Within LDA, MnFe8Ni3 (space group Pmmm) (on the lattice of MnFe8Pd3) is found to have an electronic density of states near the Fermi level (within about 0.4 eV) of 1.190 states/eV per atom, a spin polarization near EF of -39.47 % and a largest on-site spin moment of 3.078 μ_B.
Cu4 Mn1 Pd4 (space group I4/mmm) was studied in r2SCAN, where its volume per atom equals 13 A^3/atom.
Within r2SCAN+rVV10, Ag2 Cl6 I1 Tl1 (space group P1) is found to have an average partial charge on thallium by Bader partitioning of 1.35 e, an average partial charge on silver by Bader partitioning of 0.61 e, an average partial charge on iodine by Bader partitioning of 0.44 e and an average partial charge on chlorine by Bader partitioning of -0.50 e.
B2 O6 Sr1 Zr1 (space group R-3c) was studied in r2SCAN, where its r2SCAN electronic dielectric constant equals 3.20.